Crystal; Symmetry; Method; Result
ScAlB4; Cmmm; r2SCAN; "ε2^inter(3 eV) 12; ε2^inter(5 eV) 9.5"
Am2 O6 Y1; Immm, No. 71; r2SCAN; "ε2^inter(0.5 eV) 28; ε2^inter(0.75 eV) 9.7; ε2^inter(1 eV) 4.6; ε2^inter(1.25 eV) 5.1; ε2^inter(1.5 eV) 4.6; ε2^inter(2 eV) 2.8"
AgAu6; P4/mmm; r2SCAN; "ε2^inter(3 eV) 7.9; ε2^inter(5 eV) 4.8"
Ni2 Sb1 Te1; P-6m2, No. 187; r2SCAN; "ε2^inter(0.5 eV) 109; ε2^inter(0.75 eV) 64; ε2^inter(1 eV) 38; ε2^inter(1.25 eV) 29; ε2^inter(1.5 eV) 21; ε2^inter(2 eV) 14"
H3 Ni1 Ti1; Cmcm, No. 63; r2SCAN; "ε2^inter(0.5 eV) 30; ε2^inter(0.75 eV) 24; ε2^inter(1 eV) 24; ε2^inter(1.25 eV) 24; ε2^inter(1.5 eV) 20; ε2^inter(2 eV) 17"
Ag1 Mg2 Rh2 Zn5; P4/mbm, No. 127; r2SCAN; "ε2^inter(3 eV) 12; ε2^inter(5 eV) 4.7"
Al1 Ga5 Ir6; Immm, No. 71; r2SCAN; "ε2^inter(3 eV) 14; ε2^inter(5 eV) 7.0"
Rh6 Si4 Zr1; P-6m2, No. 187; r2SCAN; "ε2^inter(3 eV) 16; ε2^inter(5 eV) 10"
In1 Mg1 Sr1 Y1; P4mm, No. 99; r2SCAN; "ε2^inter(3 eV) 8.1; ε2^inter(5 eV) 3.6"
Ge1 Hf1 Ru4 Zn2; P4/mmm, No. 123; r2SCAN; "ε2^inter(3 eV) 16; ε2^inter(5 eV) 11"
ordered Mg₀.₇₅Zn₀.₂₅Ag; I4/mmm, No. 139; r2SCAN; "ε2^inter(3 eV) 6.4; ε2^inter(5 eV) 2.3"
Cu1 Si1 Tb1; P6₃/mmc, No. 194; r2SCAN; "ε2^inter(0.5 eV) 7.2; ε2^inter(0.75 eV) 9.9; ε2^inter(1 eV) 68; ε2^inter(1.25 eV) 36; ε2^inter(1.5 eV) 25; ε2^inter(2 eV) 12"
Ag1 As2 Ba1 Mn1; I-4m2, No. 119; r2SCAN; "ε2^inter(0.5 eV) 15; ε2^inter(0.75 eV) 16; ε2^inter(1 eV) 11; ε2^inter(1.25 eV) 6.2; ε2^inter(1.5 eV) 5.1; ε2^inter(2 eV) 5.5"
Ag1 Ga3 La2 Pt4; P-4m2, No. 115; r2SCAN; "ε2^inter(3 eV) 12; ε2^inter(5 eV) 7.6"
Sc5 Sn1 Te5; C2/m, No. 12; r2SCAN+rVV10; "ε2^inter(0.5 eV) 5.6; ε2^inter(0.75 eV) 5.4; ε2^inter(1 eV) 6.9; ε2^inter(1.25 eV) 10; ε2^inter(1.5 eV) 10; ε2^inter(2 eV) 10"
Ir2 La1 Mg3 Pd1 Y2; Amm2, No. 38; r2SCAN; "ε2^inter(0.5 eV) 73; ε2^inter(0.75 eV) 56; ε2^inter(1 eV) 41; ε2^inter(1.25 eV) 31; ε2^inter(1.5 eV) 25; ε2^inter(2 eV) 18"
Ir7 Zn1; Fm-3m, No. 225; r2SCAN; "ε2^inter(3 eV) 13; ε2^inter(5 eV) 8.5"
Ra2LuPoO6; Fm-3m; r2SCAN; "ε2^inter(3 eV) 0.48; ε2^inter(5 eV) 0.74"
Pd1 Pt2 Sc4; R-3m, No. 166; r2SCAN; "ε2^inter(0.5 eV) 38; ε2^inter(0.75 eV) 37; ε2^inter(1 eV) 39; ε2^inter(1.25 eV) 27; ε2^inter(1.5 eV) 21; ε2^inter(2 eV) 9.6"
Co3 Hf2 Ru1; R-3m, No. 166; r2SCAN; "ε2^inter(0.5 eV) 63; ε2^inter(0.75 eV) 54; ε2^inter(1 eV) 53; ε2^inter(1.25 eV) 43; ε2^inter(1.5 eV) 33; ε2^inter(2 eV) 31"
Ba5 O6 Y1; C2/m, No. 12; r2SCAN; "ε2^inter(0.5 eV) 9.7; ε2^inter(0.75 eV) 4.4; ε2^inter(1 eV) 1.3; ε2^inter(1.25 eV) 0.66; ε2^inter(1.5 eV) 0.44; ε2^inter(2 eV) 0.25"
Ir1 Mg1 Sc1; P-62m, No. 189; r2SCAN; "ε2^inter(3 eV) 16; ε2^inter(5 eV) 6.7"
SrAu2Al2; P4/nmm; r2SCAN; "ε2^inter(0.5 eV) 100; ε2^inter(0.75 eV) 64; ε2^inter(1 eV) 38; ε2^inter(1.25 eV) 28; ε2^inter(1.5 eV) 21; ε2^inter(2 eV) 15"
C2 Sn2 Ta1 Ti3; P3m1, No. 156; r2SCAN; "ε2^inter(3 eV) 15; ε2^inter(5 eV) 13"
B6 Ti2 Zr1; P6/mmm, No. 191; r2SCAN; "ε2^inter(0.5 eV) 34; ε2^inter(0.75 eV) 38; ε2^inter(1 eV) 37; ε2^inter(1.25 eV) 34; ε2^inter(1.5 eV) 29; ε2^inter(2 eV) 23"
Ga1 Pt2 Se3; P-3m1, No. 164; r2SCAN+rVV10; "ε2^inter(3 eV) 17; ε2^inter(5 eV) 8.7"
Mg3 Rh3 Sc1; Cmmm, No. 65; r2SCAN; "ε2^inter(3 eV) 10; ε2^inter(5 eV) 6.7"
Y3Pt4Si4; Immm; r2SCAN; "ε2^inter(3 eV) 7.0; ε2^inter(5 eV) 8.7"
Mo1 Nb4 Sb4; I4/m, No. 87; r2SCAN; "ε2^inter(0.5 eV) 46; ε2^inter(0.75 eV) 41; ε2^inter(1 eV) 39; ε2^inter(1.25 eV) 33; ε2^inter(1.5 eV) 25; ε2^inter(2 eV) 20"
B4 Rh4 Tm1; P4₂/nmc, No. 137; r2SCAN; "ε2^inter(0.5 eV) 53; ε2^inter(0.75 eV) 39; ε2^inter(1 eV) 24; ε2^inter(1.25 eV) 26; ε2^inter(1.5 eV) 27; ε2^inter(2 eV) 19"
La3RhPd2InSn2; Amm2; r2SCAN; "ε2^inter(3 eV) 13; ε2^inter(5 eV) 8.5"
Ca1 In6 Mg1; P-6m2, No. 187; r2SCAN; "ε2^inter(0.5 eV) 167; ε2^inter(0.75 eV) 104; ε2^inter(1 eV) 69; ε2^inter(1.25 eV) 53; ε2^inter(1.5 eV) 30; ε2^inter(2 eV) 15"